Simulation summary

r2SCAN gives Sc4PdZnAl2 (space group R-3m) an elastic stiffness constant C11 of 167 GPa, an elastic stiffness constant C12 of 57.7 GPa, an elastic stiffness constant C13 of 40.8 GPa, an elastic stiffness constant C33 of 187 GPa, an elastic stiffness constant C44 of 36.0 GPa and an elastic stiffness constant C14 of -23.7 GPa.
r2SCAN predicts that monoclinic AlLa₂Ru₂ (space group C2/c) has an elastic stiffness constant C46 of 6.2 GPa.
r2SCAN+U gives triclinic Mn₃O₆Ti (space group P1) an elastic stiffness constant C45 of -19.1 GPa, an elastic stiffness constant C46 of -16.3 GPa and an elastic stiffness constant C56 of -4.6 GPa.
r2SCAN gives CaNi4Cu8 (space group I4/mmm) an elastic stiffness constant C11 of 258 GPa, an elastic stiffness constant C12 of 63.1 GPa, an elastic stiffness constant C13 of 96.7 GPa, an elastic stiffness constant C33 of 245 GPa, an elastic stiffness constant C44 of 51.9 GPa and an elastic stiffness constant C66 of 35.8 GPa.